Simulation summary

Within rev-vdW-DF2, CdSn₃O₄ in P4mm is found to have a volume of the unit cell of 137.8 Å³ and a number of atoms in the cell of 8.

zinc-blende InAs in F-43m was studied in optB88-vdW, where its unit cell volume equals 239.7 Å³ and its number of formula units Z equals 4.

Within DFT-LDA, CdSnMg₂Te₄ in I4̄ is found to have a conventional cell volume of 557.2 Å³, a number of atoms in the cell of 16 and a volume per atom of 34.82 Å³.

MnFe₂Sb₃ in P6₃/mcm was studied in DFT (r2SCAN), where its volume of the unit cell equals 233.0 Å³ and its number of formula units Z equals 2.

C15 yttrium dialuminide was studied in DFT (PBEsol), where its unit-cell volume (Z = 8) equals 480.4 Å³.

Within HISS+SOC, La₆Cu₂SiGeSe₁₄ in P3 is found to have a unit cell volume of 614.4 Å³ and a number of formula units Z of 1.

KTaSiO5 in Pba2 was studied in DFT (r2SCAN), where its cell volume (Z = 8) equals 862.7 Å³.

Th₂COTe in I4̄m2 was studied in DFT (r2SCAN), where its unit cell volume equals 224.7 Å³, its number of formula units Z equals 2 and its volume per atom equals 22.47 Å³.

CsK3Au2Sb2 in Pm was studied in MACE-MPA-0 (machine-learned potential), where its cell volume (8 atoms) equals 295.6 Å³ and its volume per atom equals 36.95 Å³.

BaIrAlO6 in P-31c was studied in DFT (r2SCAN), where its conventional cell volume (Z = 2) equals 256.2 Å³.

Within hybrid DFT (HSE06), KTlGe₂Br₆ in R3 is found to have a unit-cell volume (hexagonal axes, 30 atoms) of 1183 Å³.

MgVRh₂ in Fm3̄m was studied in PET-OMat-S (machine-learned potential), where its conventional cell volume equals 228.6 Å³ and its number of formula units Z equals 4.

Ce₂NiRh₃ in R3̄m was studied in r2SCAN+rVV10, where its cell volume (hexagonal axes, 18 atoms) equals 301.5 Å³ and its volume per atom equals 16.75 Å³.

Within r2SCAN+U, Y₂MnSnO₆ in R3 is found to have a cell volume V (hexagonal axes) of 393.6 Å³ and a number of atoms in the cell of 30.

LaInSiGe in P3m1 was studied in r2SCAN+SOC, where its unit cell volume (8 atoms) equals 195.5 Å³.

Al₃P₂Sb in P3m1 was studied in PET-OMat-S (machine-learned potential), where its unit cell volume (6 atoms) equals 142.0 Å³ and its volume per atom equals 23.67 Å³.

Sc2Ge2Se5 in P-3m1 was studied in rVV10, where its volume of the conventional unit cell equals 219.4 Å³ and its number of atoms in the cell equals 9.

RbGaAl₂I₈ in P3̄ was studied in r2SCAN+rVV10, where its unit-cell volume equals 499.8 Å³, its number of atoms in the cell equals 12 and its volume per atom equals 41.65 Å³.

ScAg₂Sb in P4/mmm was studied in OFR2, where its conventional cell volume (Z = 1) equals 78.79 Å³.

MgZnSeTe in Cc was studied in DFT (PBEsol), where its volume of the conventional unit cell (16 atoms) equals 435.4 Å³.

Within r2SCAN+rVV10, tungsten oxytrichloride in P1̄ is found to have a volume of the unit cell of 225.2 Å³ and a number of atoms in the cell of 10.

Ni₃Co₂Se₅ in C2 was studied in DFT (r2SCAN), where its volume of the unit cell equals 401.0 Å³ and its number of formula units Z equals 2.

Zr₃Sn in Cmcm was studied in DFT (r2SCAN), where its unit cell volume (Z = 4) equals 356.6 Å³ and its volume per atom equals 22.28 Å³.

Within DFT (r2SCAN), Hf₄TiZn₃ in P4/mmm is found to have a volume of the unit cell of 146.8 Å³, a number of atoms in the cell of 8 and a volume per atom of 18.35 Å³.